First-principles data

Compound	Symmetry	Functional	Bulk modulus [GPa]
Ba3Sn4Ge2	C2/m	DFT-r2SCAN	40
Ti6GaN	R-3, no. 148	DFT-r2SCAN	137
MgSc2HfO6	R-3, no. 148	DFT-r2SCAN	130
SrSi	Cmcm	DFT-r2SCAN	45
zirconium phosphite	P-3m1, no. 164	r²SCAN+rVV10	45
CeNiAs	P63/mmc, no. 194	DFT-PBEsol	116
CuBTe2	I-42d	PET-OMAD-S (machine-learned potential)	78
ScGa(BO3)2	R-3, no. 148	DFT-r2SCAN	194
MgYPd4	F-43m	DFT-r2SCAN	131
GaBAl4N6	Cm, no. 8	DFT-PBEsol	216
AlTiN2	P4/nmm	r²SCAN+rVV10	286
ZrPtGe	P21/m	DFT-PBEsol	138
LaBi3S6	P21/m, no. 11	r²SCAN+rVV10	47
ZrPd12In3	P4/mmm, no. 123	DFT-r2SCAN	165
ZnIr2S4	Fd-3m	PET-OMAD-S (machine-learned potential)	113
La3YIn4	P4/mmm, no. 123	MACE-MPA-0 (machine-learned potential)	49